crystal & symmetry & case & theory & remark & result \\
\hline
monoclinic Ag$_{2}$CuZnF$_{6}$ & No. 14 & - & r²SCAN shifted to the HSE06 gap & - & refractive index n (λ → ∞) 1.66; high-frequency dielectric constant 2.75; real part of the complex refractive index at 589 nm 1.68; birefringence in the long-wavelength limit 0.043; Δn at 589 nm 0.051; ν$_{d}$ 36 \\
Ta6NbRh & Amm2 & - & r2SCAN meta-GGA & - & E$_{form}$ -0.19 eV atom⁻¹ \\
orthorhombic YAsSe & No. 62 & neutral selenium vacancy, Se-rich & r2SCAN meta-GGA & - & formation energy 3.52 eV \\
PtSe & P42/mmc & - & r²SCAN + SOC & The undoped crystal's own electrons and holes change the coefficient by 10 μV/K or more up to 10¹⁸ per cm³ at 300 K, up to 10¹⁹ at 600 K and up to 10²⁰ at 900 K, and the second set's often at heavier doping and lower temperature too. Those values hang on the gap, and on giving electrons and holes the same relaxation time. r2SCAN usually makes a gap too narrow. HSE06 gives these bands a gap of 1.07 eV & ratio of a-axis electrical conductivity to relaxation time at 300 K without doping 0.011 ×10¹⁸ per Ω m s; ratio of a-axis electrical conductivity to relaxation time at 600 K without doping 0.51 ×10¹⁸ per Ω m s; ratio of a-axis electrical conductivity to relaxation time at 900 K without doping 2.3 ×10¹⁸ per Ω m s; ratio of c-axis electrical conductivity to relaxation time at 300 K without doping 0.022 ×10¹⁸ per Ω m s; ratio of c-axis electrical conductivity to relaxation time at 600 K without doping 0.88 ×10¹⁸ per Ω m s; ratio of c-axis electrical conductivity to relaxation time at 900 K without doping 3.6 ×10¹⁸ per Ω m s \\